DFT results

## PNF2 (space group Cmc2_1)
the Bethe-Salpeter equation for an X-ray absorption spectrum (on r2SCAN's bands) results
BSE absorption cross-section at the first P K-edge peak: 0.76 Mb

## Sc4MnRu3 (space group I4/mmm)
r²SCAN results
scandium 3d occupation number per atom: 1.9
occupied Sc 3d band center relative to the Fermi level: -1.85 eV
manganese 3d occupation number per atom: 5.5
occupied Mn 3d band center relative to the Fermi level: -3.33 eV
ruthenium 4d occupation number per atom: 7.6
occupied Ru 4d band center relative to the Fermi level: -1.83 eV